[r2SCAN+rVV10] C12H24N2O6S2V in P1: saturation magnetic polarisation Js = 0.028 T
[r2SCAN] Mn3Rh5 in Amm2: saturation magnetic polarisation Js = 0.35 T, spin polarisation at the Fermi level = 34 %
[r2SCAN+rVV10] C12H16Br2N4NiO4 in P21/c: saturation magnetic polarisation Js = 0.058 T
[r2SCAN+U] NaMgMoF6 in P-31c: saturation magnetic polarisation Js = 0.30 T